{"compound": "W2V3C5", "space_group": "P-6m2", "method": "MACE-MPA-0 (machine-learned potential)", "unit cell volume [Å³]": 97.84, "number of formula units Z": 1}
{"compound": "cubic NaAu3TiTe4", "space_group": "P-43m", "method": "SevenNet-0 (machine-learned potential)", "unit cell volume (9 atoms) [Å³]": 287.9}